Within r²SCAN shifted to the HSE06 gap, Li2SrSnS4 (I-42m) is found to have a real part of the refractive index at 589 nm with the electric field perpendicular to c of 2.28 and a RI at 589 nm (along c) of 2.23.